Computed values

Formula, Space group, Functional, Result
Ag6TeO6, R-3, DFT-r2SCAN, one-dimensional rms displacement of Ag atoms at 298 K 0.165 Å; one-dimensional rms displacement of Te atoms at 298 K 0.113 Å; one-dimensional rms displacement of O atoms at 298 K 0.135 Å
SrCo3(P2O7)2, P2_1/c, r²SCAN+U, one-dimensional rms displacement of Sr atoms at 298 K 0.092 Å; one-dimensional rms displacement of Co atoms at 298 K 0.077 Å; one-dimensional rms displacement of P atoms at 298 K 0.068 Å; one-dimensional rms displacement of O atoms at 298 K 0.088 Å